First-principles data

LaNi2Cu4 [I4/mmm] by r²SCAN -> mean net atomic charge of La from Bader analysis 1.39 e, mean net atomic charge of Ni from Bader analysis -0.21 e, mean net atomic charge of Cu from Bader analysis -0.25 e
NaCl-type tin monoarsenide, pressure: 2 GPa by PET-OMAD-S (machine-learned potential) -> cell volume per atom 22.7 Å³ per atom
triclinic NiBrCl$_2$ [#2] by r2SCAN+U+rVV10 -> hull distance 52 meV/atom, volumetric mass density 3.59 g cm⁻³
monoclinic Cs$_2$Tl$_3$Pb [#15] by r²SCAN -> occupation n_6s per Pb atom 1.7, band center ε_6s − E$_F$ of occupied Pb states -8.03 eV, occupation n_6p per Pb atom 2.6, band center ε_6p − E$_F$ of occupied Pb states -1.78 eV
amorphous Zr$_{0.8}$Si$_{0.2}$O$_{1.71}$N$_{0.19}$ gate dielectric on 4H-SiC by r2SCAN with hybrid band edges (remark: a learned potential made the glass; this method failed a lab check: barrier for electrons) -> conduction band offset of Zr$_{0.8}$Si$_{0.2}$O$_{1.71}$N$_{0.19}$ with respect to 4H-SiC 0.387 eV
InAlSe2 [C2/c] by r²SCAN -> K$_0$ 19 GPa
RbSnSb [R3m] by r2SCAN+rVV10 shifted to the HSE06 gap -> calculated absorption edge offset above E$_g$ 0.53 eV, direct absorption onset at α = 10 μm⁻¹ 1.91 eV, optical absorption coefficient for vertical transitions at a wavelength of 589 nm 20 per μm, η$_{max}$ of an ideal 0.5 μm thick solar cell (direct transitions only) 20.5 %
tetragonal Y$_2$Rh$_5$Zn$_2$Sn [#127] by r²SCAN -> average Bader volume per Y atom 14.3 Å³, average Bader volume per Rh atom 19.6 Å³, average Bader volume per Zn atom 11.8 Å³, average Bader volume per Sn atom 17.9 Å³
orthorhombic NbCr$_5$RuPd [#25] by RPA@r2SCAN (remark: doubtful: it includes the strain energy of another functional's geometry) -> E$_{form}$ 0.10 eV atom⁻¹
AgGa0.633Al0.367O2 [R-3m], random alloy by r²SCAN -> cell volume per atom 11.6 Å³ per atom
monoclinic PtP$_2$S$_6$ [#5] by r2SCAN+rVV10 and r2SCAN -> highest longitudinal piezoelectric constant e 0.20 C/m2, longitudinal piezoelectric d constant maximised over direction 2.5 pC/N, largest shear piezoelectric strain coefficient 4.9 pC/N, abs(d$_h$) 0.4 pC/N, largest longitudinal piezoelectric voltage constant 25.0 mV m/N, largest electromechanical coupling k_t² 0.3 %
rhombohedral MgY$_2$GeO$_6$ [#148] by DSH -> calculated largest spacing between adjacent energy levels near the Fermi level 8.021 eV, calculated energy gap between occupied and unoccupied states 8.021 eV
Mn2Fe3Ge [P4332] by r²SCAN -> volumetric mass density 7.15 g cm⁻³, energy of cohesion 4.08 eV atom⁻¹, electronic density of states at the Fermi level N(E$_F$) 0.681 per eV per atom
monoclinic NaYMnWO$_6$ [#4] by r2SCAN+U -> antiferromagnetic transition temperature 5.8 K, mean-field ordering temperature 9.6 K, asymptotic Curie temperature -22 K, magnon energy bandwidth 1.6 meV, spin-wave velocity along the fastest direction 1.0 km/s, minimum spin-wave velocity 0.42 km/s
rhombohedral zinc metatitanate [#167] by r²SCAN -> K/μ 2.15, longitudinal sound velocity 8.26 km/s, shear sound velocity 4.43 km/s, mean sound velocity v$_m$ 4.94 km/s, θ$_{Debye}$ 678 K, minimum lattice contribution to the thermal conductivity 2.0 W/mK
orthorhombic FeNi$_5$Ir$_2$ [#55] by r²SCAN -> mean net atomic charge of Fe from Bader analysis 0.69 e, mean net atomic charge of Ni from Bader analysis 0.13 e, mean net atomic charge of Ir from Bader analysis -0.67 e
tetragonal BaAg$_2$Al$_6$ [#123] by r²SCAN -> bare Drude plasma energy 5.88 eV, smallest eigenvalue of the unscreened plasma frequency tensor 3.36 eV, lowest bulk plasmon energy 12.09 eV, plasmonic FOM (−Re ε/Im ε) at 633 nm 0.47, solar absorptance α$_s$ (opaque) 25 %, visible light transmittance of a 10 nm film 15 %
cubic Cu$_2$As [#225], using the Rh$_2$As cell parameters by r²SCAN (remark: without LO-TO splitting) -> maximum zone-center phonon frequency (no LO-TO splitting) 194 cm^-1
orthorhombic Cs$_2$Pd$_3$S$_4$ [#69] by HSE -> calculated direct band gap 2.59 eV, volumetric mass density 4.78 g cm⁻³, energy relative to competing phases -119 meV/atom [observed: Cs2Pd3S4 (C2/m): density = 5.07 g/cm³ (X-ray)]
monoclinic HgGe(PO$_4$)$_2$ [#12] by r²SCAN -> principal component of the electric field gradient at the germanium site 2.20 ×10²¹ V/m², Ge-site field-gradient asymmetry parameter 0.88, magnitude of the Ge quadrupole coupling constant 10.4 MHz, highest Ge NQR frequency 1.63 MHz, principal component of the electric field gradient at the phosphorus site -0.82 ×10²¹ V/m², P-site field-gradient asymmetry parameter 0.67
monoclinic Ca$_5$YTe$_6$ [#12] by r2SCAN+rVV10 -> R(450 nm) 24 %, R(550 nm) 19 %, R(633 nm) 16 %, R(650 nm) 16 %
HfFeGe [I4/mmm] by r²SCAN -> principal component of the electric field gradient at the hafnium site -6.28 ×10²¹ V/m², Hf-site field-gradient asymmetry parameter 0.00, magnitude of the Hf quadrupole coupling constant 512 MHz, highest Hf NQR frequency 110 MHz, principal component of the electric field gradient at the iron site -1.86 ×10²¹ V/m², Fe-site field-gradient asymmetry parameter 0.26
monoclinic (BF$_3$)(PF$_3$) [#14] by r2SCAN+rVV10 -> volumetric mass density 2.32 g cm⁻³, energy relative to competing phases 25 meV/atom, energy of cohesion 4.65 eV atom⁻¹
β-trisilicon tetranitride [#176], Al incorporated on the Si sublattice by PBE0 -> (0/1−) charge transition level above the VBM 0.97 eV